crystal  space group  theory  remark  K/G  longitudinal sound velocity [km s⁻¹]  transverse speed of sound [km s⁻¹]  average sound velocity [km s⁻¹]  θD [K]  minimum lattice thermal conductivity [W m⁻¹ K⁻¹]
Y3CS2  Immm  r²SCAN  metallic, and in good metals electrons carry most of the heat  1.40  6.50  3.93  4.34  478  1.1
pseudocubic Si3P4  P-43m  r²SCAN  -  1.27  7.81  4.84  5.33  598  1.4
triclinic SrMo2(PO4)3  P-1  r2SCAN+U  -  1.26  5.53  3.44  3.79  472  1.2
tetragonal Fe3Pd4Cu  P4/mmm  r²SCAN  metallic, and in good metals electrons carry most of the heat  2.72  5.13  2.55  2.86  357  1.0
tetragonal Tl2SeBr2Cl4  I4/m  r2SCAN+rVV10  -  2.42  2.57  1.33  1.49  147  0.32
monoclinic Zr(AsO4)F  C2/m  r²SCAN  -  2.26  6.54  3.45  3.86  489  1.4
rhombohedral CaLa2MnO6  R-3  r2SCAN+U  -  2.54  5.94  3.02  3.38  428  1.2
hexagonal LiBeSb  P63mc  r²SCAN  -  1.15  5.28  3.35  3.69  427  1.0
V3Zn2C  P4132  r²SCAN  metallic, and in good metals electrons carry most of the heat  1.59  7.28  4.26  4.72  616  1.7
rhombohedral HfRh4Zn3  R-3m  r²SCAN  metallic, and in good metals electrons carry most of the heat  2.58  5.08  2.57  2.88  354  0.97
monoclinic Sr3UN4  P2/c  r²SCAN  -  1.82  5.22  2.94  3.27  377  0.93
orthorhombic Zr3Ir2PdZnIn2  Amm2  r²SCAN  metallic, and in good metals electrons carry most of the heat  2.77  4.53  2.24  2.51  283  0.72
tetragonal TaNbCrRu  P4mm  r²SCAN  metallic, and in good metals electrons carry most of the heat  2.40  5.74  2.97  3.32  400  1.1
Y2VPt3Si4  P-4m2  r²SCAN  metallic, and in good metals electrons carry most of the heat  2.38  5.19  2.70  3.02  348  0.88
monoclinic CsCu3TiSe4  P21/m  r2SCAN+rVV10  -  2.35  2.92  1.52  1.70  176  0.40
KSnF3  P-1  r²SCAN  -  2.03  2.88  1.57  1.75  197  0.48